Calculated properties

Within HSE06+D3, trigonal arsenic sulfoiodide (AsSI) (P3m1) is found to have a unit cell volume (3 atoms) of 80.87 Å³ and a volume per atom of 26.96 Å³.
tetragonal NiAu6V (P4/mmm) was studied in vdW-DF2, where its unit cell volume (8 atoms) equals 151.4 Å³ and its volume per atom equals 18.92 Å³.
Pd6Au2Zn3Cd (I4mm) was studied in DFT-HSE06, where its unit cell volume equals 368.8 Å³ and its number of atoms in the cell equals 24.
Within WC, hexagonal manganese bismuth (MnBi) (P63/mmc) is found to have a unit-cell volume (Z = 2) of 89.86 Å³ and a volume per atom of 22.46 Å³.